Compound, Space group, Theory, Result
NiSrSb, C2/m, r²SCAN+rVV10, 46 component of the elastic stiffness tensor in Voigt notation 11.0 GPa
Rb2AsH, Cmcm, r²SCAN+rVV10, m_e* 0.30 m0
orthorhombic PbCsBr3, Pnma, AM05, ΔH_f -1.28 eV per atom
In9Cu2Ca3, Immm, DFT-r2SCAN, ΔH_f -0.34 eV per atom